Calculated properties

[WC] CaNiSn2Ge [I4mm]: unit cell volume = 214.5 Å³, number of formula units Z = 2
[GGA-PBEsol] SiGe7 [R3, #146]: unit cell volume (hexagonal axes) = 490.7 Å³, number of atoms in the cell = 24, volume per atom = 20.45 Å³
[r2SCAN+rVV10] monoclinic Cu2SiS3 [Cc]: unit cell volume = 413.4 Å³, number of formula units Z = 4, volume per atom = 17.22 Å³
[HSEsol] MnCr2S4 (manganese thiochromite) [P-1, #2] (remark: doubtful): unit cell volume (Z = 1) = 120.4 Å³
[r²SCAN] CoGaB [C2/c, #15]: unit cell volume = 509.3 Å³, number of atoms in the cell = 48
[GGA-PBEsol] Sc2AsSb [P6_3/mmc, #194]: unit cell volume (8 atoms) = 178.0 Å³, volume per atom = 22.25 Å³
[r²SCAN] Cu2NiAlS4 [I-4]: unit cell volume = 284.8 Å³, number of formula units Z = 2, volume per atom = 17.80 Å³
[vdW-DF2] cubic titanium monocarbide: unit cell volume (Z = 4) = 85.60 Å³
[r²SCAN] Sr2CaAlWN5 [P-1]: unit cell volume = 322.2 Å³, number of atoms in the cell = 20
[r²SCAN] Ca48TiGe7O64 [Fm-3m]: unit cell volume = 6648 Å³, number of atoms in the cell = 480
[GGA-PBEsol] In [Pm-3m]: unit cell volume (1 atom) = 27.47 Å³, volume per atom = 27.47 Å³
[PET-MAD-S 1.6 (machine-learned potential)] Ta2O5 (tantalum(V) oxide) [Pmmn, #59]: unit cell volume = 193.2 Å³, number of atoms in the cell = 14